We ran DFT (r2SCAN) on PrTaO₄ (P2₁/c, no. 14) (calculated at 600 K) and found that its third-order anharmonic force in classically sampled thermal configurations as a percent of the harmonic force is 20, its percent 4-phonon contribution to τ⁻¹ of heat-carrying phonons is 18 and its percentage of lattice thermal conductivity from wave-like tunnelling is 42.
We ran DFT (r2SCAN) on Rb₂YPuO₆ (Fm-3m, no. 225) (calculated at 300 K) and found that its third-order anharmonic force in classically sampled thermal configurations as a percent of the harmonic force is 15, its percent 4-phonon contribution to τ⁻¹ of heat-carrying phonons is 11 and its percentage of lattice thermal conductivity from wave-like tunnelling is 3.
We ran DFT (r2SCAN) on Ni₁₉Ge₁₂ (C2, no. 5) (calculated at 300 K) and found that its third-order anharmonic force in classically sampled thermal configurations as a percent of the harmonic force is 20, its percent 4-phonon contribution to τ⁻¹ of heat-carrying phonons is 13 and its percentage of lattice thermal conductivity from wave-like tunnelling is 48.
We ran DFT (r2SCAN) on SrGe(BO3)2 (R-3) (at 600 K) and found that its third-order anharmonic force in classically sampled thermal configurations as a percent of the harmonic force is 18, its percent 4-phonon contribution to τ⁻¹ of heat-carrying phonons is 11 and its percentage of lattice thermal conductivity from wave-like tunnelling is 9.
We ran DFT (r2SCAN) on Ti₆O (P-31m, no. 162) (calculated at 600 K) and found that its third-order anharmonic force in classically sampled thermal configurations as a percent of the harmonic force is 21, its percent 4-phonon contribution to τ⁻¹ of heat-carrying phonons is 7 and its percentage of lattice thermal conductivity from wave-like tunnelling is 4.
We ran r2SCAN+U+rVV10 on K₂Co(CO₃)₂·4H₂O (P2₁/c, no. 14) (calculated at 300 K) and found that its third-order anharmonic force in classically sampled thermal configurations as a percent of the harmonic force is 17.
We ran r2SCAN+U on Y₂MnPdO₆ (P2₁/c, no. 14) (calculated at 600 K) and found that its third-order anharmonic force in classically sampled thermal configurations as a percent of the harmonic force is 23, its percent 4-phonon contribution to τ⁻¹ of heat-carrying phonons is 13 and its percentage of lattice thermal conductivity from wave-like tunnelling is 25.
When cubic CeO₂ (calculated at 600 K) is calculated with DFT (r2SCAN), the third-order anharmonic force in classically sampled thermal configurations as a percent of the harmonic force is 18, the percent 4-phonon contribution to τ⁻¹ of heat-carrying phonons is 9 and the percentage of lattice thermal conductivity from wave-like tunnelling is 8.